CsAg$_2$YCl$_6$ in #146 was studied in r2SCAN + spin-orbit coupling, where its valence-band spin-splitting energy equals 53 meV and its spin splitting of the conduction band equals 0.00 meV.

Within r2SCAN + spin-orbit coupling, NaCeO(PO$_4$) in #15 is found to have a valence-band spin-splitting energy of 0.00 meV, a valence-band spin-splitting strength α$_v$ of 0.00 eV Å, a spin splitting of the conduction band of 0.00 meV and a conduction-band spin-splitting constant α of 0.00 eV Å.